Computed values

We ran HSE06 with spin–orbit coupling on Si0.28125Ge0.71875/Si0.90625Ge0.09375 on Si0.90625Ge0.09375(001) and found that its electron barrier from the first layer into the second is -0.246 eV, its hole barrier from the first layer into the second is 0.652 eV, its calculated first layer's gap is 0.675 eV and its calculated second layer's gap is 1.08 eV.
When a KSb$_{0.75}$Nb$_{0.25}$O$_3$/CaSnO$_3$ heterostructure on CaSnO$_3$(001) is calculated with a dielectric-dependent hybrid with spin–orbit coupling (remark: this method failed a lab check: barrier for electrons), the electron barrier from the first layer into the second is 1.322 eV.
When a Ga$_{0.25}$In$_{0.75}$Sb/Al$_{0.5625}$In$_{0.4375}$Sb heterostructure on InAs$_{0.4375}$Sb$_{0.5625}$(001) is calculated with HSE06 with spin–orbit coupling, the electron barrier from the first layer into the second is 0.682 eV, the hole barrier from the first layer into the second is 0.308 eV, the calculated first layer's gap is 0.109 eV and the calculated second layer's gap is 1.099 eV.
When a KTaO$_3$/KSb$_{0.25}$Ta$_{0.75}$O$_3$ heterostructure on KTaO$_3$(001) is calculated with a dielectric-dependent hybrid with spin–orbit coupling (remark: this method failed a lab check: barrier for electrons), the electron barrier from the first layer into the second is 0.199 eV.
We ran a dielectric-dependent hybrid with spin–orbit coupling on a CaSn$_{0.5}$Zr$_{0.5}$O$_3$/LaScO$_3$ heterostructure on LaScO$_3$(001) (remark: this method failed a lab check: barrier for electrons) and found that its electron barrier from the first layer into the second is 0.422 eV.
We ran HSE06 with spin–orbit coupling on a Ga$_{0.375}$Al$_{0.625}$P/GaP heterostructure on GaP(001) and found that its electron barrier from the first layer into the second is 0.376 eV, its hole barrier from the first layer into the second is -0.363 eV, its calculated first layer's gap is 2.21 eV and its calculated second layer's gap is 2.22 eV.
We ran HSE06 with spin–orbit coupling on AlAs0.375P0.625/AlP on GaAs(001) and found that its electron barrier from the first layer into the second is -0.159 eV, its hole barrier from the first layer into the second is 0.149 eV, its calculated first layer's gap is 1.895 eV and its calculated second layer's gap is 1.886 eV.
We ran a dielectric-dependent hybrid with spin–orbit coupling on a Pb0.5Ca0.5HfO3/SrHf0.25Zr0.75O3 heterostructure on Pb0.5Ca0.5HfO3(001) (remark: this method failed a lab check: barrier for electrons) and found that its electron barrier from the first layer into the second is 0.150 eV.
We ran a dielectric-dependent hybrid with spin–orbit coupling on a KNb$_{0.25}$Ta$_{0.75}$O$_3$/PbTi$_{0.5}$Zr$_{0.5}$O$_3$ heterostructure on NdScO$_3$(001) (remark: this method failed a lab check: barrier for electrons) and found that its electron barrier from the first layer into the second is 0.611 eV.
When Zn0.125Cd0.875Se/Zn0.3125Cd0.6875S0.5625Se0.1875Te0.25 on MgSe(001) is calculated with HSE06 with spin–orbit coupling, the electron barrier from the first layer into the second is 0.252 eV, the hole barrier from the first layer into the second is -0.113 eV, the calculated first layer's gap is 1.42 eV and the calculated second layer's gap is 1.56 eV.
When a PbHfO$_3$/BiInO$_3$ heterostructure on BaSnO$_3$(001) is calculated with a dielectric-dependent hybrid with spin–orbit coupling (remark: this method failed a lab check: barrier for electrons), the electron barrier from the first layer into the second is -0.011 eV.
When an AlSb/Cd0.6875Hg0.3125Se heterostructure on Cd0.6875Hg0.3125Se(110) is calculated with HSE06 with spin–orbit coupling (remark: this method failed a lab check: barrier for electrons), the electron barrier from the first layer into the second is -1.553 eV.
We ran HSE06 with spin–orbit coupling on GaAs/GaP on GaAs0.625P0.375(001) and found that its electron barrier from the first layer into the second is -0.000504 eV, its hole barrier from the first layer into the second is 0.447 eV, its calculated first layer's gap is 1.39 eV and its calculated second layer's gap is 1.83 eV.
When an In$_{0.3125}$Ga$_{0.6875}$As$_{0.75}$Sb$_{0.25}$/In$_{0.125}$Al$_{0.5}$Ga$_{0.375}$As$_{0.25}$Sb$_{0.75}$ heterostructure on InP(001) is calculated with HSE06 with spin–orbit coupling, the electron barrier from the first layer into the second is 0.813 eV, the hole barrier from the first layer into the second is -0.195 eV, the calculated first layer's gap is 0.495 eV and the calculated second layer's gap is 1.11 eV.
When a Ga$_{0.3125}$Al$_{0.6875}$As/AlP$_{0.5}$As$_{0.5}$ heterostructure on GaAs(001) is calculated with HSE06 with spin–orbit coupling, the electron barrier from the first layer into the second is -0.396 eV, the hole barrier from the first layer into the second is 0.364 eV, the calculated first layer's gap is 1.954 eV and the calculated second layer's gap is 1.923 eV.
When an InSb$_{0.5}$As$_{0.5}$/Al$_{0.4375}$In$_{0.5625}$Sb heterostructure on In$_{0.375}$Al$_{0.625}$Sb(001) is calculated with HSE06 with spin–orbit coupling, the electron barrier from the first layer into the second is 0.927 eV, the hole barrier from the first layer into the second is -0.087 eV, the calculated first layer's gap is 0.068 eV and the calculated second layer's gap is 0.908 eV.
We ran HSE06 with spin–orbit coupling on a GaSb/Ga$_{0.5625}$Al$_{0.4375}$Sb heterostructure on GaSb(001) and found that its electron barrier from the first layer into the second is 0.335 eV, its hole barrier from the first layer into the second is 0.195 eV, its calculated first layer's gap is 0.589 eV and its calculated second layer's gap is 1.120 eV.
We ran HSE06 with spin–orbit coupling on an In$_{0.5}$Al$_{0.5}$As$_{0.4375}$Sb$_{0.5625}$/GaSb heterostructure on AlP$_{0.125}$Sb$_{0.875}$(001) and found that its electron barrier from the first layer into the second is 0.040 eV, its hole barrier from the first layer into the second is -0.439 eV, its calculated first layer's gap is 1.010 eV and its calculated second layer's gap is 0.612 eV.
We ran HSE06 with spin–orbit coupling on a GaSb/Ga$_{0.375}$In$_{0.625}$As heterostructure on GaSb(001) and found that its electron barrier from the first layer into the second is -0.842 eV, its hole barrier from the first layer into the second is 0.421 eV, its calculated first layer's gap is 0.589 eV and its calculated second layer's gap is 0.168 eV.
We ran HSE06 with spin–orbit coupling on In0.375Ga0.625As0.1875P0.8125/In0.25Al0.75As0.625P0.375 on In0.5Al0.5P(001) and found that its electron barrier from the first layer into the second is 0.0649 eV, its hole barrier from the first layer into the second is 0.189 eV, its calculated first layer's gap is 1.71 eV and its calculated second layer's gap is 1.97 eV.
We ran HSE06 with spin–orbit coupling on a GaN/In$_{0.0625}$Al$_{0.4375}$Ga$_{0.5}$N heterostructure on GaN(0001) and found that its electron barrier from the first layer into the second is 0.317 eV, its calculated first layer's gap is 3.22 eV and its calculated second layer's gap is 3.83 eV.
We ran HSE06 with spin–orbit coupling on a Cd$_{0.9375}$Zn$_{0.0625}$Se/Zn$_{0.1875}$Cd$_{0.0625}$Mg$_{0.75}$Se heterostructure on Zn$_{0.125}$Cd$_{0.875}$Se(001) and found that its electron barrier from the first layer into the second is 0.991 eV, its hole barrier from the first layer into the second is 0.496 eV, its calculated first layer's gap is 1.41 eV and its calculated second layer's gap is 2.90 eV.
We ran HSE06 with spin–orbit coupling on an In$_{0.4375}$Ga$_{0.5625}$As$_{0.6875}$P$_{0.3125}$/In$_{0.4375}$Ga$_{0.5625}$As$_{0.8125}$P$_{0.1875}$ heterostructure on InAs$_{0.0625}$P$_{0.9375}$(001) and found that its electron barrier from the first layer into the second is -0.084 eV, its hole barrier from the first layer into the second is -0.016 eV, its calculated first layer's gap is 0.828 eV and its calculated second layer's gap is 0.728 eV.
When an InSb$_{0.5}$P$_{0.5}$/InAs heterostructure on InAs(001) is calculated with HSE06 with spin–orbit coupling, the electron barrier from the first layer into the second is -0.496 eV, the hole barrier from the first layer into the second is 0.318 eV, the calculated first layer's gap is 0.478 eV and the calculated second layer's gap is 0.300 eV.
We ran HSE06 with spin–orbit coupling on an In$_{0.3125}$Al$_{0.6875}$As$_{0.875}$Sb$_{0.125}$/In$_{0.4375}$Al$_{0.125}$Ga$_{0.4375}$As heterostructure on InP(110) and found that its electron barrier from the first layer into the second is -0.616 eV, its hole barrier from the first layer into the second is -0.084 eV, its calculated first layer's gap is 1.514 eV and its calculated second layer's gap is 0.814 eV.
We ran HSE06 with spin–orbit coupling on an AlN/Ga$_{0.125}$Al$_{0.875}$N heterostructure on Al$_{0.9375}$Ga$_{0.0625}$N(0001) and found that its electron barrier from the first layer into the second is -0.259 eV, its calculated first layer's gap is 5.60 eV and its calculated second layer's gap is 5.29 eV.
When an Al$_{0.25}$In$_{0.75}$Sb/Al$_{0.5625}$In$_{0.4375}$Sb heterostructure on In$_{0.6875}$Al$_{0.3125}$Sb(110) is calculated with HSE06 with spin–orbit coupling, the electron barrier from the first layer into the second is 0.219 eV, the hole barrier from the first layer into the second is 0.120 eV, the calculated first layer's gap is 0.548 eV and the calculated second layer's gap is 0.887 eV.
When a Cd$_{0.5}$Hg$_{0.5}$Te/CdTe heterostructure on CdTe(001) is calculated with HSE06 with spin–orbit coupling, the electron barrier from the first layer into the second is 0.591 eV, the hole barrier from the first layer into the second is 0.250 eV, the calculated first layer's gap is 0.425 eV and the calculated second layer's gap is 1.266 eV.
When Zn0.25Mg0.75S0.6875Te0.3125/Hg0.5625Mg0.4375Se on MgS0.5625Te0.4375(001) is calculated with HSE06 with spin–orbit coupling, the electron barrier from the first layer into the second is -1.47 eV, the hole barrier from the first layer into the second is 0.0141 eV, the calculated first layer's gap is 2.61 eV and the calculated second layer's gap is 1.15 eV.
When a Ge$_{0.90625}$Si$_{0.09375}$/AlSb$_{0.0625}$As$_{0.9375}$ heterostructure on GaAs(110) is calculated with HSE06 with spin–orbit coupling (remark: this method failed a lab check: barrier for electrons), the electron barrier from the first layer into the second is -0.020 eV.
When β-In0.25Ga1.75O3/β-Ga2O3 on β-Al0.5In0.5GaO3(010) is calculated with a dielectric-dependent hybrid with spin–orbit coupling, the electron barrier from the first layer into the second is 0.166 eV, the calculated first layer's gap is 4.71 eV and the calculated second layer's gap is 4.80 eV.
When a Ge$_{0.90625}$Si$_{0.09375}$/Ge$_{0.125}$Si$_{0.875}$ heterostructure on Si$_{0.25}$Ge$_{0.75}$(001) is calculated with HSE06 with spin–orbit coupling, the electron barrier from the first layer into the second is -0.641 eV, the hole barrier from the first layer into the second is 0.496 eV, the calculated first layer's gap is 0.806 eV and the calculated second layer's gap is 0.662 eV.